Computed values

When CSe<sub>2</sub> (carbon diselenide) (Pa-3) is calculated with HSE06 hybrid DFT (remark: doubtful: it includes the strain energy of another functional's geometry), the E − E(R-3c) is 1056 meV/atom.

When FeCo<sub>3</sub> (P6<sub>3</sub>/mmc) is calculated with EAM (force field), the average volume per atom is 11.2 Å³ per atom.

When Al<sub>2</sub>Zn<sub>6</sub>Ag (C2/m) is calculated with r2SCAN meta-GGA, the elastic constant C<sub>11</sub> is 78.1 GPa, the elastic constant C<sub>12</sub> is 69.0 GPa, the elastic constant C<sub>13</sub> is 47.9 GPa, the elastic constant C<sub>22</sub> is 131 GPa, the elastic constant C<sub>23</sub> is 62.0 GPa and the elastic constant C<sub>33</sub> is 205 GPa.

When AlCr<sub>2</sub>Ti (Fm-3m) is calculated with r2SCAN meta-GGA, the formation energy is -0.12 eV per atom.

When monolayer WS2 on VTe2 is calculated with r2SCAN+rVV10 with HSE06 band edges (remark: this method failed a lab check: a barrier's change between two contacts, against spectra), the electron barrier height is 1.05 eV and the hole barrier height is 1.02 eV.

We ran r2SCAN meta-GGA on GaRh<sub>5</sub>Nb<sub>4</sub> (Pmmm) and found that its interband contribution to ε<sub>2</sub> at 3 eV is 19 and its interband contribution to ε<sub>2</sub> at 5 eV is 14.

When crystalline NbN deposited on a-Al<sub>2</sub>O<sub>3</sub>, interfacial oxygen 4.5 nm⁻² is calculated with r2SCAN meta-GGA (remark: a learned potential made the glass), the vacuum work function of the separated metal slab is 5.991 eV.

We ran r2SCAN meta-GGA on Zr<sub>3</sub>Hf<sub>6</sub>O (Cmc2<sub>1</sub>) and found that its electric field gradient (EFG) V<sub>zz</sub> at oxygen nuclei is -0.25 ×10²¹ V/m², its O quadrupolar asymmetry parameter η<sub>Q</sub> is 0.49, its size of the O NMR quadrupolar coupling C<sub>Q</sub> is 0.158 MHz and its O NQR frequency ν<sub>NQR</sub> (highest line) is 0.045 MHz.

When La2Ir (P-3m1) is calculated with r2SCAN+rVV10, the ρ × λ (worst axis) is 19.4 ×10⁻¹⁶ Ω m².

When ZnCo<sub>3</sub>Mg<sub>2</sub> (R-3m) is calculated with r2SCAN + spin-orbit coupling, the Co orbital moment for magnetization along the c axis is 0.083 Bohr magnetons and the m<sub>orb</sub>(Co) for M ∥ a is 0.062 Bohr magnetons.

When CaPt2Ge2 (P4/nmm) is calculated with r2SCAN meta-GGA, the total DOS at the Fermi energy calculated with SOC is 0.42 per eV per atom.

When Ga<sub>3</sub>Pd<sub>4</sub>Mg<sub>2</sub> (C2/m) is calculated with r2SCAN meta-GGA, the 450 nm reflectance is 46 %, the 550 nm reflectance is 59 %, the 633 nm reflectance is 69 % and the 650 nm reflectance is 70 %.

In the lab, unstrained SiO2 (α-quartz, P3121) shows an exciton binding energy of 0.6 eV (single crystal, approximate, absorption edge minus first exciton peak) and a refractive index of 1.5442 (at 589.2 nm). When SiO<sub>2</sub> (silica) (C222<sub>1</sub>) ([100]–[010] shear strain: +1.2%) is calculated with HSE06+BSE, the binding energy E<sub>bind</sub> of the lowest momentum-direct exciton is 1.292 eV and the RI at 589 nm (incl. excitons) is 1.542.

When RhCu<sub>2</sub>F<sub>6</sub> (Pnnm) is calculated with r2SCAN+U, the free-carrier plasma frequency is 0.50 eV, the square root of the mean-square Fermi velocity is 0.65 ×10⁵ m/s, the product of electrical resistivity ρ and carrier mean free path λ is 146 ×10⁻¹⁶ Ω m², the lowest free-carrier plasma energy is 0.28 eV, the plasma frequency along the direction where it is highest is 0.72 eV and the best-axis ρλ is 83.0 ×10⁻¹⁶ Ω m².

We ran r2SCAN meta-GGA on Os<sub>2</sub>CeB<sub>2</sub> (Fddd) and found that its D(E<sub>F</sub>) is 0.89 per eV per atom.

When chalcopyrite ZnSiAs2 (I-42d) is calculated with r2SCAN meta-GGA, the Frohlich mass (hole) is 0.27 m₀ and the Frohlich mass (electron) is 0.40 m₀.